Crystal, Symmetry, Case, Method, Result, lab value
tetragonal CaPdCuGa₂, I-4m2, -, PBEsol+DMFT, electronic specific-heat coefficient γ 5.020 mJ/(mol K²), -
cubic Gd₃ScO, Pm-3m, -, r2SCAN, energy above the hull (EAH) 116 meV/atom; cohesive energy (E_coh) 4.96 eV/atom; total DOS at the Fermi energy 0.98 per eV per atom; γ_band 11.50 mJ/(mol K²); ρ 7.42 g/cc, -
rhombohedral MgInTe₂, R-3m, -, r2SCAN+rVV10, energy above the hull (EAH) 76 meV/atom; cohesive energy (E_coh) 3.03 eV/atom; total DOS at the Fermi energy 0.25 per eV per atom; γ_band 2.40 mJ/(mol K²); ρ 5.85 g/cc; E_form (SOC) -0.650 eV/atom, -
CuPt-ordered GaP₀.₅As₀.₅, R3m, -, PBEsol, frequency of the lowest Γ-point optical mode (negative values denote imaginary frequencies) 66.57 1/cm; average linear thermal expansion coefficient at 300 K 5.901 10⁻⁶/K; linear thermal expansivity normal to the c-axis at 300 K 5.901 10⁻⁶/K; c-axis coefficient of thermal expansion (CTE) at 300 K 5.902 10⁻⁶/K; mode-averaged Grüneisen parameter at T = 300 K 0.770; Cp at 300 K 45.36 J/(mol K), "GaP0.5As0.5 (alloy, F-43m): linear thermal expansion coefficient = 5.91 10⁻⁶/K (lattice constant measurements)"
monoclinic Ti₈MoSi₂, C2/m, -, r2SCAN, energy above the hull (EAH) 110 meV/atom; cohesive energy (E_coh) 5.07 eV/atom; total DOS at the Fermi energy 0.82 per eV per atom; γ_band 21.3 mJ/(mol K²); ρ 4.96 g/cc, -
Ba6Y2W3O18, R-3m, -, r2SCAN, S_vib(50 K) 75 J/(mol K); S_vib(100 K) 238 J/(mol K); S_vib(200 K) 522 J/(mol K); S_vib(298 K) 740 J/(mol K); S_vib(600 K) 1189 J/(mol K); S_vib(1000 K) 1543 J/(mol K), -
YPS, Pnma, -, r2SCAN, energy above the hull (EAH) 72 meV/atom; cohesive energy (E_coh) 5.22 eV/atom; total DOS at the Fermi energy 0.012 per eV per atom; γ_band 0.09 mJ/(mol K²); ρ 4.26 g/cc, -
D019 WCo3, P63/mmc, +3% biaxial strain in the (10-10) plane, PBEsol+DMFT, electronic specific-heat coefficient γ 21.636 mJ/(mol K²), -
trigonal MgNi₂O₃, P-3m1, -, r2SCAN+U, S_vib(50 K) 1.8 J/(mol K); S_vib(100 K) 15.0 J/(mol K); S_vib(200 K) 58.8 J/(mol K); S_vib(298 K) 100.8 J/(mol K); S_vib(600 K) 192.0 J/(mol K); S_vib(1000 K) 265.2 J/(mol K), -
fct CoPt, -, -, PBEsol+DMFT, electronic specific-heat coefficient γ 36.42 mJ/(mol K²), -
hexagonal CaIr, P6₃/mmc, -, r2SCAN, energy above the hull (EAH) 17 meV/atom; cohesive energy (E_coh) 5.05 eV/atom; total DOS at the Fermi energy 0.26 per eV per atom; γ_band 1.24 mJ/(mol K²); ρ 7.96 g/cc; E_form (SOC) -0.413 eV/atom, -
hexagonal Ba₃MgPt₂O₉, P6₃/mmc, -, r2SCAN, heat capacity at constant volume (50 K) 72 J/(mol K); heat capacity at constant volume (100 K) 154 J/(mol K); heat capacity at constant volume (200 K) 256 J/(mol K); heat capacity at constant volume (298 K) 306 J/(mol K); heat capacity at constant volume (600 K) 354 J/(mol K); heat capacity at constant volume (1000 K) 366 J/(mol K), -
tetragonal Sc₂Y, I4/mmm, -, PBEsol, frequency of the lowest Γ-point optical mode (negative values denote imaginary frequencies) 123.2 1/cm; average linear thermal expansion coefficient at 300 K 10.85 10⁻⁶/K; mode-averaged Grüneisen parameter at T = 300 K 0.988; Cp at 300 K 76.53 J/(mol K); entropy at 298.15 K 117.33 J/(mol K), -
SmCo2P2, I4/mmm, +0.8% uniaxial strain along [001], PBEsol+DMFT, electronic specific-heat coefficient γ 35.350 mJ/(mol K²), -
Ca3Pd2As3, Cmcm, -, r2SCAN, energy above the hull (EAH) 15 meV/atom; cohesive energy (E_coh) 3.98 eV/atom; total DOS at the Fermi energy 0.29 per eV per atom; γ_band 5.44 mJ/(mol K²); ρ 5.31 g/cc, -
CaCrTi(PO4)3, R3c, -, r2SCAN+U, S_vib(50 K) 18 J/(mol K); S_vib(100 K) 68 J/(mol K); S_vib(200 K) 184 J/(mol K); S_vib(298 K) 286 J/(mol K); S_vib(600 K) 527 J/(mol K); S_vib(1000 K) 734 J/(mol K), -
VMo3, Fm-3m, at 5 GPa, PBEsol+DMFT, electronic specific-heat coefficient γ 5.948 mJ/(mol K²), -
trigonal Bi₂ScO₆, P321, -, r2SCAN, energy above the hull (EAH) 81 meV/atom; cohesive energy (E_coh) 4.57 eV/atom; total DOS at the Fermi energy 0.22 per eV per atom; γ_band 4.59 mJ/(mol K²); ρ 7.68 g/cc; E_form (SOC) -1.616 eV/atom, -
Sc2Fe3Si5, Ibam, -, r2SCAN, energy above the hull (EAH) 17 meV/atom; cohesive energy (E_coh) 5.07 eV/atom; total DOS at the Fermi energy 0.27 per eV per atom; γ_band 6.4 mJ/(mol K²); ρ 4.81 g/cc, Sc2Fe3Si5 (P4/mnc): density = 4.82 g/cm³
orthorhombic CaRh₅Sb₂, Immm, -, r2SCAN, energy above the hull (EAH) 123 meV/atom; cohesive energy (E_coh) 4.70 eV/atom; total DOS at the Fermi energy 0.78 per eV per atom; γ_band 14.64 mJ/(mol K²); ρ 9.07 g/cc; E_form (SOC) -0.401 eV/atom, -
tetragonal YGaSn, I4₁md, -, r2SCAN, energy above the hull (EAH) 190 meV/atom; cohesive energy (E_coh) 3.92 eV/atom; total DOS at the Fermi energy 0.41 per eV per atom; γ_band 2.91 mJ/(mol K²); ρ 6.34 g/cc; E_form (SOC) -0.517 eV/atom, -
orthorhombic BiAmRu₂O₇, Imma, -, r2SCAN, energy above the hull (EAH) 9 meV/atom; cohesive energy (E_coh) 5.06 eV/atom; total DOS at the Fermi energy 0.29 per eV per atom; γ_band 7.6 mJ/(mol K²); ρ 9.26 g/cc; E_form (SOC) -1.669 eV/atom, -
orthorhombic In₂Ga₄Sn, Cmmm, -, r2SCAN, energy above the hull (EAH) 131 meV/atom; cohesive energy (E_coh) 2.64 eV/atom; total DOS at the Fermi energy 0.41 per eV per atom; γ_band 6.79 mJ/(mol K²); ρ 6.77 g/cc; E_form (SOC) 0.133 eV/atom, -
W3Mo, P4/mmm, -, PBEsol+DMFT, electronic specific-heat coefficient γ 5.280 mJ/(mol K²), -